Compound & Symmetry & Functional & Remark & Result \\
\hline
rock-salt strontium sulfide & - & r2SCAN & - & volume of the unit cell (Z = 4) 221.3 Å³; volume per atom 27.66 Å³ \\
magnesium arsenide & #224 & PBEsol & - & volume of the unit cell (10 atoms) 234.1 Å³ \\
Bi$_2$FeTa$_6$ & #189 & r2SCAN & - & volume of the unit cell (Z = 1) 168.2 Å³ \\
Ge$_3$S$_2$Se$_2$Sn & #65 & HSE06 & - & volume of the unit cell 355.6 Å³; number of formula units Z 2 \\
RuCo3Ni2 & Amm2 & SevenNet-0 (machine-learned potential) & - & volume of the unit cell 136.6 Å³; number of atoms in the cell 12 \\
N$_6$Si$_2$Ta$_3$ & #194 & r2SCAN & - & volume of the unit cell (Z = 2) 236.7 Å³ \\
Rh2TaAl & I4/mmm & r2SCAN & - & volume of the unit cell (8 atoms) 117.8 Å³ \\
S$_5$Ta$_2$Te$_3$W$_2$ & #156 & rev-vdW-DF2 & - & volume of the unit cell 255.2 Å³; number of formula units Z 1 \\
As$_2$O$_5$Si & #57 & HSEsol & - & volume of the unit cell (Z = 4) 513.6 Å³; volume per atom 16.05 Å³ \\
Li2AgSn & Fm-3m & PBE & - & volume of the unit cell (Z = 4) 279.5 Å³ \\
Sc2In2N & R-3m & PBEsol & - & volume of the unit cell (hexagonal axes) 277.3 Å³; number of atoms in the cell 15; volume per atom 18.49 Å³ \\
CdCs$_4$Sn$_2$Zn & #84 & r2SCAN+rVV10 & - & volume of the unit cell 720.6 Å³; number of formula units Z 2; volume per atom 45.04 Å³ \\
SSb$_2$Y$_3$ & #164 & r2SCAN+SOC & - & volume of the unit cell (Z = 1) 161.0 Å³ \\
AsIn$_3$Sb$_2$ & #119 & PBE & - & volume of the unit cell 409.7 Å³; number of atoms in the cell 12 \\
Nb$_2$O$_{15}$Pb$_2$Se$_4$ & #15 & revTPSS & - & volume of the unit cell 1470 Å³; number of atoms in the cell 92; volume per atom 15.98 Å³ \\
BrF$_2$I$_3$Rb$_2$ & #107 & PET-MAD-S 1.6 (machine-learned potential) & - & volume of the unit cell (Z = 2) 547.2 Å³ \\
O$_4$V$_2$Zr & #152 & r2SCAN & - & volume of the unit cell 237.7 Å³; number of atoms in the cell 21 \\
CdFeRhSc & #119 & HSE06 & doubtful: it relaxed to a cell whose proportions differ from the given one's by over 8% & volume of the unit cell (8 atoms) 134.4 Å³ \\
S$_3$Se$_3$Zr$_2$ & #6 & r2SCAN+rVV10 & - & volume of the unit cell 183.3 Å³; number of atoms in the cell 8; volume per atom 22.91 Å³ \\
Nb$_7$O$_8$ & #65 & r2SCAN & - & volume of the unit cell 373.2 Å³; number of formula units Z 2 \\
Sc4IrCu2Zn & R-3m & BEEF-vdW & - & volume of the unit cell (hexagonal axes, 24 atoms) 425.2 Å³ \\
As$_4$Br$_4$S$_3$Se & #8 & r2SCAN+D3(BJ) & - & volume of the unit cell (24 atoms) 632.3 Å³ \\
Bi$_4$Sb$_4$SeTe$_{11}$ & #6 & PBE+D3(BJ) & - & volume of the unit cell (20 atoms) 641.6 Å³ \\
hcp magnesium & - & LDA & - & volume of the unit cell (2 atoms) 43.17 Å³ \\